Compound	Symmetry	Case	Theory	Incompressibility [GPa]
monoclinic La₃In₂Al₄	C2/m, monoclinic	-	r2SCAN	61
orthorhombic SrCaRh₂Zn	Imm2, orthorhombic	-	PET-OMat-S (machine-learned potential)	66
trigonal In₂AlNAs₂	P3m1, trigonal	-	PET-OMAD-S (machine-learned potential)	72
hexagonal BaNb₃S₆	P6₃/mcm, hexagonal	-	r2SCAN	64
M'-LuTaO₄	-	-	r2SCAN+U	135
monoclinic Li₂PbMg₃O₆	C2/m, monoclinic	-	r2SCAN	129
hexagonal Ti₃C₂Sb	P6₃/mmc, hexagonal	-	r2SCAN	169
tetragonal BaCa₂MgPt	P4/mmm, tetragonal	-	r2SCAN	32
cubic CuMn₄InSe₈	F4̄3m, cubic	-	r2SCAN	67
orthorhombic Ba₄Pt₃Au	Pmm2, orthorhombic	-	r2SCAN	44
orthorhombic LaRh₅Si₂	Immm, orthorhombic	-	r2SCAN	179
monoclinic SrRh₃O₆	P2₁/m, monoclinic	-	r2SCAN	98
Zn3Hg5Se4Te4	P3m1	Cm order with 50% unlike pairs	Stillinger-Weber (force field)	53
tetragonal Sc₄MgCo₃	P4/mmm, tetragonal	-	r2SCAN	76
trigonal K₃BiAs₆Se₁₂	P3̄, trigonal	-	r2SCAN+rVV10	19
BiSb3Te3	R-3m	-	r2SCAN+rVV10	34
Ti2NbCr3Ge3	Amm2	-	r2SCAN	137
tetragonal Y₂MgGe₂	P4/mbm, tetragonal	-	r2SCAN	78
triclinic Gd₂Te₄SO₁₄	P1̄, triclinic	-	r2SCAN	50
olivine-type LiMnAsO₄	-	-	r2SCAN+U	83
monoclinic C₄H₄O₄	Pc, monoclinic	-	r2SCAN+rVV10	19
triclinic C₁₄H₁₁ErN₂O₁₁	P1̄, triclinic	-	r2SCAN+rVV10	30
Sr2Cu3AgSn4	P-4m2	-	r2SCAN	65
orthorhombic Na₃TaSe₂S₂	Fmm2, orthorhombic	-	HSE06	22